First-principles data

Sr2EuTeO6 (P21/c) by r²SCAN → electrons per atom (filled shells, Eu 5d) 1.0, band centre from the Fermi level (filled shells, Eu 5d) -5.85 eV, electrons per atom (filled shells, Eu 4f) 6.7, band centre from the Fermi level (filled shells, Eu 4f) -0.22 eV, electrons per atom (filled shells, Te 5s) 0.8, band centre from the Fermi level (filled shells, Te 5s) -12.36 eV
InIr$_2$SnSr (#129) by r²SCAN → electrons per atom (filled shells, Ir 5d) 8.3, band centre from the Fermi level (filled shells, Ir 5d) -2.33 eV, electrons per atom (filled shells, In 5s) 1.2, band centre from the Fermi level (filled shells, In 5s) -5.98 eV, electrons per atom (filled shells, In 5p) 2.1, band centre from the Fermi level (filled shells, In 5p) -3.42 eV
La6RhSe3S2 (C2/m) by r2SCAN+rVV10 → electrons per atom (filled shells, Se 4p) 4.5, band centre from the Fermi level (filled shells, Se 4p) -4.20 eV, electrons per atom (filled shells, S 3p) 4.5, band centre from the Fermi level (filled shells, S 3p) -4.61 eV
F$_6$Na$_2$Nb (#136) by r²SCAN → electrons per atom (filled shells, Nb 4d) 2.5, band centre from the valence band top (filled shells, Nb 4d) -5.60 eV, electrons per atom (filled shells, F 2p) 5.6, band centre from the valence band top (filled shells, F 2p) -6.46 eV
HgISb (#12) by r2SCAN+rVV10 → electrons per atom (filled shells, Hg 5d) 9.9, band centre from the valence band top (filled shells, Hg 5d) -6.90 eV, electrons per atom (filled shells, Sb 5s) 1.9, band centre from the valence band top (filled shells, Sb 5s) -8.63 eV, electrons per atom (filled shells, Sb 5p) 3.3, band centre from the valence band top (filled shells, Sb 5p) -2.31 eV
Ir$_2$La$_6$NiRh (#146) by r²SCAN → electrons per atom (filled shells, La 5d) 2.1, band centre from the Fermi level (filled shells, La 5d) -2.18 eV, electrons per atom (filled shells, La 4f) 0.2, band centre from the Fermi level (filled shells, La 4f) -2.12 eV, electrons per atom (filled shells, Ni 3d) 8.9, band centre from the Fermi level (filled shells, Ni 3d) -1.98 eV
Ag$_2$F$_7$V (#15) by r²SCAN → electrons per atom (filled shells, Ag 4d) 9.8, band centre from the valence band top (filled shells, Ag 4d) -1.53 eV, electrons per atom (filled shells, V 3d) 2.6, band centre from the valence band top (filled shells, V 3d) -6.41 eV, electrons per atom (filled shells, F 2p) 5.5, band centre from the valence band top (filled shells, F 2p) -4.74 eV
Ba$_2$Mg$_{12}$Sn$_7$ (#147) by r²SCAN → electrons per atom (filled shells, Ba 5p) 6.0, band centre from the valence band top (filled shells, Ba 5p) -14.40 eV, electrons per atom (filled shells, Sn 5s) 1.7, band centre from the valence band top (filled shells, Sn 5s) -7.70 eV, electrons per atom (filled shells, Sn 5p) 4.5, band centre from the valence band top (filled shells, Sn 5p) -2.37 eV
AgCuZr$_4$ (#123) by r²SCAN → electrons per atom (filled shells, Zr 4d) 3.1, band centre from the Fermi level (filled shells, Zr 4d) -1.64 eV, electrons per atom (filled shells, Cu 3d) 9.7, band centre from the Fermi level (filled shells, Cu 3d) -3.47 eV, electrons per atom (filled shells, Ag 4d) 9.7, band centre from the Fermi level (filled shells, Ag 4d) -5.45 eV
AgGe$_2$Sc (#123) by r²SCAN → electrons per atom (filled shells, Sc 3d) 2.0, band centre from the Fermi level (filled shells, Sc 3d) -2.36 eV, electrons per atom (filled shells, Ag 4d) 9.8, band centre from the Fermi level (filled shells, Ag 4d) -5.36 eV, electrons per atom (filled shells, Ge 4s) 1.6, band centre from the Fermi level (filled shells, Ge 4s) -8.51 eV
BaCa6O(AsO4)4 (R-3m) by r²SCAN → electrons per atom (filled shells, O 2p) 5.1, band centre from the valence band top (filled shells, O 2p) -3.13 eV
Cl$_2$F$_{12}$Pb$_7$ (#174) by r²SCAN → electrons per atom (filled shells, F 2p) 5.6, band centre from the valence band top (filled shells, F 2p) -2.82 eV
I$_6$MnSn$_2$ (#162) by r2SCAN+U+rVV10 → electrons per atom (filled shells, Mn 3d) 5.2, band centre from the valence band top (filled shells, Mn 3d) -4.41 eV, electrons per atom (filled shells, Sn 5s) 2.0, band centre from the valence band top (filled shells, Sn 5s) -5.49 eV, electrons per atom (filled shells, Sn 5p) 1.7, electrons per atom (filled shells, I 5p) 5.3
AlCuGa$_2$Y (#119) by r²SCAN → electrons per atom (filled shells, Ga 4p) 2.5, band centre from the Fermi level (filled shells, Ga 4p) -3.21 eV, electrons per atom (filled shells, Al 3p) 2.2, band centre from the Fermi level (filled shells, Al 3p) -4.02 eV
LaCu6 (Pnma) by r²SCAN → electrons per atom (filled shells, La 5d) 2.7, band centre from the Fermi level (filled shells, La 5d) -2.74 eV, electrons per atom (filled shells, La 4f) 0.2, band centre from the Fermi level (filled shells, La 4f) -2.30 eV, electrons per atom (filled shells, Cu 3d) 9.7, band centre from the Fermi level (filled shells, Cu 3d) -2.99 eV
AsCeNpO (#4) by r2SCAN+rVV10 → electrons per atom (filled shells, Ce 5d) 1.7, band centre from the Fermi level (filled shells, Ce 5d) -3.36 eV, electrons per atom (filled shells, Ce 4f) 1.2, band centre from the Fermi level (filled shells, Ce 4f) -0.35 eV, electrons per atom (filled shells, Np 6d) 1.9, band centre from the Fermi level (filled shells, Np 6d) -3.41 eV